crystal & space group & case & theory & result \\
\hline
Na3 Np1 O4 & Fmmm, No. 69 & - & r²SCAN & energy of formation -2.54 eV per atom \\
Ce1 Hf7 O16 & P1, No. 1 & - & r2SCAN shifted to the HSE06 gap & refractive index at long wavelengths 2.12; electronic permittivity 4.48; refractive index at 589 nm 2.16; birefringence at long wavelengths 0.046; birefringence at 589 nm 0.049; Abbe number 33 \\
petedunnite (CaZnSi$_2$O$_6$) & C2/c, No. 15 & V$_\text{Si}$ & HSE06 & transition level above valence band (-3/-4) 5.17 eV; transition level below conduction band (-3/-4) 1.00 eV \\
CuNb2O6 & P-1 & - & r2SCAN+U & mean field temperature 21 K; Curie Weiss temperature -29 K; magnon bandwidth 13 meV; fastest magnon speed 12 km/s; slowest magnon speed 0.92 km/s \\